First-principles data

According to r2SCAN+rVV10, orthorhombic CuGeO$_{3}$ (No. 51) (at T = 600 K) has a 3rd-order/2nd-order force ratio in percent for thermal displacements with classical statistics of 23, a 4ph percentage of the scattering rate of heat-carrying modes of 25 and a Wigner coherence term as a percentage of total κ$_{L}$ of 8.
At the HSE06 level, the (11$\bar{2}$0) surface of trigonal MgInGaF$_{6}$ (No. 149) (outermost layer F, subsurface F and F, from the bulk band edges) shows a surface electron affinity (EA) of 2.14 eV.
At the r2SCAN+U shifted to the HSE06 gap level, triclinic Cu$_{2}$Fe$_{3}$Nb(PO$_{4}$)$_{6}$ (No. 1) shows a photon energy at which the direct absorption coefficient reaches 1 μm⁻¹ of 3.08 eV, a computed energy difference ΔE (absorption onset minus band gap) of 0.13 eV, a photon energy at which the direct absorption coefficient reaches 10 μm⁻¹ of 3.86 eV, an α$_{direct}$ at λ = 589 nm of 0.00 per μm and a photovoltaic efficiency limit of a 0.5 μm film from direct optical transitions of 3.3 %.
According to HSE06+BSE, CaB2F8 (P-3m1) (-0.8% biaxial strain in the (0001) plane) has an electron–hole binding energy of the lowest direct excitonic state of 1.948 eV, a lowest bright exciton energy of 8.684 eV and a refractive index n at 589 nm with electron-hole interaction of 1.411. As measured, unstrained CaB2F8 (Pbca) has a refractive index of 1.36 (single crystal, at 589 nm, middle principal value).
According to r2SCAN, trigonal CaMg$_{4}$ZnN$_{4}$ (No. 162) has a volumetric mass density of 3.29 g/cm^3, an energy relative to competing phases of 177 meV atom⁻¹ and a cohesive energy E$_{c}$ of 3.63 eV/atom.
At the r2SCAN with HSE06 band edges level, the V$_{\mathrm{Mg}}$ defect in pyrite-type MgSe$_{2}$ (No. 205) (in the growth regime where the defect forms most readily) shows an E$_{form}$ at the VBM (q = -2) of 3.54 eV.
At the r2SCAN+rVV10 level, tetragonal La$_{7}$Bi$_{3}$N$_{2}$ (No. 139) shows a number of electrons in occupied 5d states per La atom of 2.0, a centroid of the occupied La 5d PDOS (E$_{F}$ = 0) of -2.20 eV, a number of electrons in occupied 4f states per La atom of 0.2, a centroid of the occupied La 4f PDOS (E$_{F}$ = 0) of -2.00 eV, a number of electrons in occupied 6s states per Bi atom of 1.6 and a centroid of the occupied Bi 6s PDOS (E$_{F}$ = 0) of -11.08 eV.
At the r2SCAN+rVV10 level, triclinic Mg$_{5}$Al(OH)$_{13}$·4H$_{2}$O (No. 1) shows a minimum oxygen–hydrogen bond distance d$_{min}$ of 0.96 Å, a minimum aluminum–oxygen bond distance d$_{min}$ of 1.86 Å and a minimum magnesium–oxygen bond distance d$_{min}$ of 2.00 Å.
At the mTASK level, the (001) surface of tetragonal Y$_{2}$Sc$_{2}$CSn$_{2}$ (No. 139) (d$_{slab}$ = 15.5 Å) shows a surface IP of 2.40 eV.
At the rev-vdW-DF2 level, Bi2InTeSe3Cl (Cm) (remark: doubtful: it includes the strain energy of another functional's geometry) shows an energy of mixing ΔE$_{mix}$ (reference states: Bi$_{2}$InSe$_{4}$Cl and Bi$_{2}$InTe$_{4}$Cl, both in space group C2/m) of -0.914 meV atom⁻¹.
According to HSE06, a nearest-neighbor Nb$_{\mathrm{Sn}}$–V$_{\mathrm{O}}$ pair in rutile SnO$_{2}$ (No. 136) (remark: at or just beyond a band edge in HSE06) has an E(1+/0) - E$_{VBM}$ of 3.18 eV and an E$_{CBM}$ - E(1+/0) of -0.34 eV.
At the PET-OMat-S+D3(BJ) (machine-learned potential) level, rhombohedral ordered Cd$_{0.75}$Zn$_{0.25}$Se (No. 160) (under an applied pressure of 4 GPa) shows a minimum optical phonon frequency ω$_{min}$ at the Γ point (imaginary modes negative) of 16.88 cm^-1.